Within isotropic Eliashberg theory in r²SCAN, CuSiP2 in I-42d (spin-orbit: if heavy) is found to have a superconducting transition temperature from isotropic Eliashberg theory of 3.5 K.
trigonal Mo<sub>2</sub>STe<sub>3</sub> in P-3m1 (ε<sub>biax</sub> = -3% in the (0001) plane) was studied in r²SCAN+rVV10, where its lowest optical-branch frequency at the BZ center (negative for an imaginary mode) equals 16.04 cm⁻¹.
Within r²SCAN+U+rVV10, GdMnCl6 in C2 is found to have an effective hole mass in the layer plane of 2.9 m0, a density of states effective mass of holes of 2.0 m0, a N<sub>V</sub> (300 K) of 7.2e+19 per cm³, a splitting between the top valence band and the next same-spin band of 0.83 eV and an E<sub>VBM</sub> − E<sub>VBM</sub>(opposite spin) of 0.81 eV.
Within r2SCAN meta-GGA, tetragonal CoMnFeS<sub>4</sub> in P4<sub>1</sub>22 is found to have a Drude plasma energy ħΩ_p of 1.72 eV, a root mean square (RMS) electron velocity on the Fermi surface of 1.88 ×10⁵ m/s, a ρλ of 38.5 ×10⁻¹⁶ Ω m², a minimum plasma energy ħω_p of 1.70 eV, a max. plasma freq. of 1.72 eV and an electrical resistivity times electron mean free path (ρ·λ) for transport along the best axis of 37.6 ×10⁻¹⁶ Ω m².